First-principles data

film of cubic Co2MnSi (111) on hexagonal Tc (0001) by r2SCAN+rVV10 => work of separation W_sep 4.59 J/m2, minimum interfacial distance 2.31 Å, Φ(film) − Φ(substrate) 0.60 eV